Calculated properties

Mn₃Rb₂CsCl₉ in R3̄m | r²SCAN+U+rVV10 | E(VB) − E(VB−1) in the spin channel of the valence-band maximum: 0.00 eV
C₇H₅P in Pc, under uniaxial strain of +1% in the [010] direction | r²SCAN0 (remark: doubtful: the cell may not be fully relaxed) | calculated direct band gap: 5.051 eV
orthorhombic perovskite ScYO₃ | r²SCAN | ρ: 4.93 g/cm³ | energy above the convex hull of competing phases: 15 meV atom⁻¹ | cohesive energy of the solid: 7.19 eV/atom; vs observed: density 4.931 g/cm³ (perovskite, from unit-cell volume)
Co₂LiP₂ in I4/mmm | HSE (remark: without LO-TO splitting) | highest phonon wavenumber at q = 0 (without LO–TO splitting): 561 cm^-1
Ga₃Ca₂Si in Cm | r²SCAN | electron-phonon resistivity at 300 K: 53.9 μΩ cm
K₂GeBr₄ in C2/m | r²SCAN (remark: without LO-TO splitting) | highest phonon wavenumber at q = 0 (without LO–TO splitting): 149 cm^-1
Ga₂Pd₂Mg₇ in C2/m | r²SCAN | principal EFG component Vzz at the Pd site: 0.92 ×10²¹ V/m² | η of the EFG at Pd: 0.67 | magnitude of e²qQ/h at the Pd site: 14.7 MHz | highest ν_NQR(Pd): 4.12 MHz | principal EFG component Vzz at the Ga site: -4.18 ×10²¹ V/m² | η of the EFG at Ga: 0.63
NiAlS2 in I-42d, (110) surface, 5.5 Å film | HSE (remark: doubtful) | conduction band minimum below the vacuum level: 4.32 eV
Hg2Cd5S4Se3 in R3m | Stillinger-Weber (force field) | lowest optical phonon frequency at Γ (imaginary shown as negative): 28.73 cm^-1
SnPtNiSc in F4̄3m | r²SCAN | formation energy per atom: -0.73 eV/atom
Sc₂Si₃ in Fdd2, Zr atom occupying a Sc lattice site, site fraction 1/12 | r²SCAN | electronic DOS in a window of about ±0.4 eV centered on the Fermi energy: 0.345 states/eV per atom
ZnSr₂O₃ in Immm, keeping the Ca₂ZnO₃ lattice | HSE | calculated band gap Eg: 4.72 eV
CoCsS₂ in R3m | HSE | mean atomic volume: 20.7 Å³ per atom
BaPd2GeSb in P4/nmm | r²SCAN | ρ: 7.93 g/cm³
Tl2Pu2Cl7 in Cmmm | r²SCAN+rVV10 | mean atomic volume: 29.6 Å³ per atom
AlIn₂MnS₆ in C2/c, at a temperature of 300 K | r²SCAN | intragranular κ_lat along the a axis (grain size 100 nm): 1.0 W/(m·K) | κL along b in a single 100 nm grain: 1.1 W/(m·K) | lattice contribution to the thermal conductivity along c within one grain of size 100 nm: 1.2 W/(m·K)
CaAl2Si2-type Mg₂BaAs₂ | r²SCAN+rVV10 | convex hull distance ΔE_hull: 0.0 meV atom⁻¹ | cohesive energy of the solid: 3.55 eV/atom | ρ: 4.17 g/cm³
Co8C3N in C2/m | PBEsol+DMFT | calculated band gap Eg: 0.00 eV
V5WRh2 in Amm2 | r²SCAN | magnetic moment on the tungsten atom: -0.16 μ_B
NiCu₂F₆ in C2/c | r²SCAN+U | mean atomic volume: 11.4 Å³ per atom
Tl5Br2Cl3 in C2/m | r²SCAN+rVV10 | mean Bader atomic volume of thallium: 31.8 Å^3 | mean Bader atomic volume of bromine: 38.4 Å^3 | mean Bader atomic volume of chlorine: 32.1 Å^3
Ca₂Si₅N₈ in Cc | diffusion Monte Carlo on cohesion (with LDA's fixed nodes) | cohesive energy E_coh from diffusion quantum Monte Carlo: 5.807 eV/atom
MoSrF₅ in C2/c | r²SCAN+U | calculated direct band gap: 4.35 eV
Hf₂CuScN₄ in Cmcm | PET-OMat-S (machine-learned potential) | mean atomic volume: 11.6 Å³ per atom